With r²SCAN, we obtain for Y8CoSn2 [C2/m] a net spin moment of 0.00 Bohr magnetons per atom. With r²SCAN, we obtain for TiAl [R3̄m] (remark: the magnetic order is undecided) a net spin moment of 0.41 Bohr magnetons per atom. Calculations on MgTeO₄ [P2₁/c] with r²SCANh yield a net spin moment of 0.00 Bohr magnetons per atom. With r²SCAN+U+rVV10, we obtain for FeOCl [Pmmn] a net spin moment of 0.00 Bohr magnetons per atom. With HSE06, we obtain for Sr₂CaRuO₆ [I4/m] a net spin moment of 0.20 Bohr magnetons per atom. With r²SCAN, we obtain for CeBS3 [Pna21] a net spin moment of 0.20 Bohr magnetons per atom. With r²SCAN, we obtain for RbTl₂RuF₈ [P2/m] a net spin moment of 0.00 Bohr magnetons per atom. With HSE06, we obtain for Ca₂Cu₂HfS₅ [C2/m] a net spin moment of 0.00 Bohr magnetons per atom. With r²SCAN+rVV10, we obtain for Rb₂NaUS₄ [P2/m] a net spin moment of 0.00 Bohr magnetons per atom. With AM05, we obtain for SrFeAlSe₄ [P4/nbm] (pressurized to 3 GPa) a net spin moment of 0.66 Bohr magnetons per atom. Calculations on V₄O₅F₇ [P1] with r²SCAN+U (remark: the magnetic order is undecided) yield a net spin moment of 0.19 Bohr magnetons per atom. Calculations on VTe₂ [R3m] with r²SCAN+D3(BJ)-ATM yield a net spin moment of 0.33 Bohr magnetons per atom.